Computed values

crystal  space group  theory  ΔH<sub>f</sub> [eV per atom]
tetragonal InZnLa<sub>6</sub>  I4/mmm  DFT-r2SCAN  -0.26